CoPt2Pd2 [I4/mmm, No. 139] by v2-sregTM -> M_tot per f.u. 3.0 μ_B
K2LiFeCl6 [P21/c, No. 14] by r2SCAN+U+rVV10 -> M_tot per f.u. 0.00 μ_B